r²SCAN predicts that Fe4P2Ti (P4_2/mnm, #136) has a net magnetization of 1.3 Bohr magnetons per atom.

r2SCAN+rVV10 predicts that RbZnSb (P-6m2) has a net magnetization of 0.0 Bohr magnetons per atom.

r²SCAN gives Ag2Sr5 (C2/c, #15) a net magnetization of 0.0 Bohr magnetons per atom.

r²SCAN predicts that BaMnO6Pt (P312, #149) has a net magnetization of 0.0 Bohr magnetons per atom.

r2SCAN+rVV10 predicts that BiCeOS2 (P4/nmm, #129) has a net magnetization of 0.2 Bohr magnetons per atom.

PBE0 gives FeLuO3 orthoferrite (remark: in its own antiferromagnetic order) a net magnetization of 0.0 Bohr magnetons per atom. When it is measured, the saturation moment per atom is 0.0108 μB (orthoferrite, in a saturating field, weak ferromagnetic moment of canted antiferromagnet).

r2SCAN+U+rVV10 predicts that Cl8Cu2NaRu (P-1, #2) has a net magnetization of 0.0 Bohr magnetons per atom.

r2SCANh gives CuFeLu2O5 (R3m, #160) a net magnetization of 0.0 Bohr magnetons per atom.

r2SCAN+rVV10 gives KMnNaS3 (Cmcm, #63) a net magnetization of 0.5 Bohr magnetons per atom.

r²SCAN predicts that Zr3Co8Ga (R3m) has a net magnetization of 0.8 Bohr magnetons per atom.

r²SCAN predicts that Re2Si (I4/mmm, #139) has a net magnetization of 0.0 Bohr magnetons per atom.

r²SCAN gives CrRuV6 (Pm-3, #200) a net magnetization of 0.0 Bohr magnetons per atom.

r²SCAN gives Ce3GaMg2Pt3 (Amm2, #38) a net magnetization of 0.3 Bohr magnetons per atom.

r2SCAN+U predicts that monoclinic ferric arsenate has a net magnetization of 0.0 Bohr magnetons per atom.

r²SCAN predicts that IrLu3O7 (P2_1/m, #11) has a net magnetization of 0.0 Bohr magnetons per atom.

r2SCAN+rVV10 gives cubic ZnIn2S4 (Fd-3m) a net magnetization of 0.0 Bohr magnetons per atom.